Formula  Space group  Functional  Magnetic moment [μB/formula unit]
KFeO3  Pm-3m, cubic  rev-vdW-DF2  3.96
La4O4SeS  P-3m1, trigonal  DFT (r2SCAN)  0.00